Computed values

compound  space group  functional  remark  result
Ti3CO  C2/c  r2SCAN  -  unit cell volume 466.8 Å³; number of atoms in the cell 40
hexagonal Y₂O₃  P3̄m1  LDA  -  unit cell volume 64.23 Å³; number of formula units Z 1; volume per atom 12.85 Å³
Ag₃RuCl₆  P3̄1c  r2SCAN+rVV10  -  unit cell volume 436.6 Å³; number of formula units Z 2
Cs₄AsS₅  C2/m  r2SCAN  -  unit cell volume 1476 Å³; number of formula units Z 4
Ti₂Ni  I4/mmm  PBEsol  -  unit cell volume 84.70 Å³; number of atoms in the cell 6; volume per atom 14.12 Å³
Cu3PTe4  Pmn21  r2SCAN+rVV10  -  unit cell volume (Z = 2) 401.9 Å³; volume per atom 25.12 Å³
CuMnCl4  Cmmm  PBEsol  doubtful  unit cell volume 238.9 Å³; number of atoms in the cell 12
KAg₄NBr₂  R3̄m  PET-OMat-S (machine-learned potential)  -  unit cell volume (hexagonal axes, Z = 3) 580.5 Å³; volume per atom 24.19 Å³
TlV₈Se₁₄S₂  Pm  r2SCAN  -  unit cell volume 647.0 Å³; number of atoms in the cell 25
NaBaTa₂O₆  P4/mmm  LDA  -  unit cell volume (10 atoms) 127.1 Å³
NiSe2  P-3m1  LDA  -  unit cell volume (Z = 1) 50.26 Å³
LaBiFe2O6  R32  SevenNet-l3i5 (machine-learned potential)  -  unit cell volume (hexagonal axes) 372.0 Å³; number of formula units Z 3
Zr₂AuC  Cmcm  PET-OMat-S (machine-learned potential)  -  unit cell volume 268.4 Å³; number of formula units Z 4
V₂RuCoSi₂  Pmn2₁  PBE  -  unit cell volume (12 atoms) 155.3 Å³; volume per atom 12.94 Å³
Sc₄BSe₃  Cmmm  r2SCAN  -  unit cell volume (16 atoms) 306.4 Å³
In₅Br₄I  C2/m  r2SCAN  -  unit cell volume 745.8 Å³; number of atoms in the cell 20; volume per atom 37.29 Å³
YPdIn₂  Cmcm  r2SCAN  -  unit cell volume 352.2 Å³; number of atoms in the cell 16
HfZrO₄  P2₁  r2SCAN  -  unit cell volume 135.1 Å³; number of atoms in the cell 12; volume per atom 11.26 Å³
Na2O2  Fddd  r2SCAN  -  unit cell volume (32 atoms) 366.1 Å³; volume per atom 11.44 Å³
MnMg₂S₃  I4̄m2  PBEsol  -  unit cell volume (12 atoms) 258.6 Å³
A15 Nb₃Al  -  rVV10  -  unit cell volume (8 atoms) 142.6 Å³; volume per atom 17.83 Å³
CaLu₂BiPo₂  P3̄m1  r2SCAN+rVV10  -  unit cell volume (6 atoms) 184.8 Å³
SnGeSi₄N₈  R3m  GFN1-xTB (tight binding)  -  unit cell volume (hexagonal axes) 398.7 Å³; number of atoms in the cell 42
Mn₅Mo  C2/m  r2SCAN  doubtful  unit cell volume 170.6 Å³; number of atoms in the cell 12
M'-type YTaO₄  -  PBEsol  -  unit cell volume (Z = 2) 145.0 Å³
GeSb₂S₄  R3m  rVV10  -  unit cell volume (hexagonal axes) 509.3 Å³; number of formula units Z 3
SnPbSeTe  P21/m  PET-OMAD-S (machine-learned potential)  -  unit cell volume 476.0 Å³; number of formula units Z 4
RbCe₂(PO₄)₃  R3̄c  r2SCAN  -  unit cell volume (hexagonal axes) 1838 Å³; number of formula units Z 6
HfTi6Sn4  R-3m  PET-OMat-S (machine-learned potential)  -  unit cell volume (hexagonal axes, Z = 3) 636.4 Å³
NH4LiBeF4  Pna21  r2SCAN  -  unit cell volume (Z = 4) 397.8 Å³
PdIn₄  P4/nbm  CHGNet 0.3.0 (machine-learned potential)  -  unit cell volume 244.2 Å³; number of formula units Z 2; volume per atom 24.42 Å³
antifluorite Be₂B  -  r2SCAN+rVV10  -  unit cell volume 95.40 Å³; number of formula units Z 4